Computed values

compound  symmetry  method  ε″ (interband, 0.5 eV)  ε″ (interband, 0.75 eV)  ε″ (interband, 1 eV)  ε″ (interband, 1.25 eV)  ε″ (interband, 1.5 eV)  ε″ (interband, 2 eV)
CoNi  Pmmn  r²SCAN  46  40  36  33  34  30